[r²SCAN] LaAgO2 (P63/mmc): S_vib at 50 K = 20.0 J/(mol K), S_vib at 100 K = 46.4 J/(mol K), S_vib at 200 K = 90.0 J/(mol K), S_vib at 298 K = 122.0 J/(mol K), S_vib at 600 K = 186.4 J/(mol K), S_vib at 1000 K = 236.0 J/(mol K)
[PBEsol+DMFT] NiRh3 (#221): electronic specific heat coefficient = 31.948 mJ/(mol K²)
[r²SCAN] TaHf4ScGe4 (#83): formation energy relative to the convex hull = 39 meV/atom, E_coh = 6.01 eV per atom, electronic DOS g(E_F) = 0.58 per eV per atom, Sommerfeld constant without mass enhancement = 13.7 mJ/(mol K²), calculated density = 11.08 g/cm³, ΔE_f with SOC = -0.722 eV per atom
[r²SCAN] SnIn8 (#139): E_coh = 2.48 eV per atom, electronic DOS g(E_F) = 0.38 per eV per atom, Sommerfeld constant without mass enhancement = 8.01 mJ/(mol K²), calculated density = 7.25 g/cm³, ΔE_f with SOC = 0.020 eV per atom
[r²SCAN, harmonic, at constant volume] Al2TiO5 (aluminum titanate) (#15): harmonic phonon specific heat C_ph at 298 K using the r2SCAN functional = 135.2 J/(mol K) [measured: Al2TiO5 (Cmcm): heat capacity 136.4 J/(mol K) (298 K)]
[r²SCAN] Co4Fe3 (#166): formation energy relative to the convex hull = 21 meV/atom, E_coh = 4.87 eV per atom, electronic DOS g(E_F) = 0.46 per eV per atom, Sommerfeld constant without mass enhancement = 7.56 mJ/(mol K²), calculated density = 8.44 g/cm³
[r²SCAN] InZnSr (#62): formation energy relative to the convex hull = 4 meV/atom, E_coh = 2.34 eV per atom, electronic DOS g(E_F) = 0.56 per eV per atom, Sommerfeld constant without mass enhancement = 3.96 mJ/(mol K²), calculated density = 5.59 g/cm³
[r²SCAN] double perovskite IrMgEu2O6: formation energy relative to the convex hull = 0.0 meV/atom, E_coh = 5.51 eV per atom, electronic DOS g(E_F) = 0.76 per eV per atom, Sommerfeld constant without mass enhancement = 18.0 mJ/(mol K²), calculated density = 8.61 g/cm³, ΔE_f with SOC = -2.515 eV per atom